At the DFT-PBEsol level, cubic rubidium hexafluoronickelate(IV) (#225) shows a cell volume V of 591.5 Å³, a number of atoms in the cell of 36 and a volume per atom of 16.43 Å³.